DFT results

## A-type Y2O3
TASK results
calculated energy difference ΔEg between the smallest direct and fundamental band gaps in TASK: 0.64 eV

## rhombohedral ordered InP0.75As0.25 in R3m
GFN1-xTB (tight binding) results
cell volume per atom: 26.9 A^3/atom

## Mn2VSi in Fm-3m
DFT-r2SCAN results
D_calc: 7.03 g/cm^3
signed distance to the hull of all other phases (positive above): -23 meV/atom
energy of cohesion: 4.35 eV per atom
density of states at the Fermi energy: 0.44 per eV per atom

## monoclinic Li2AlCrO4 in P2/m, u: 6.0, double counting: following, kelvin: 600
PBEsol+DMFT at 600 K with U = 6 eV results
magnetic-ion character at the poorer band edge in DMFT, set to 0 if gapless or if a wide band determines the gap: 79 %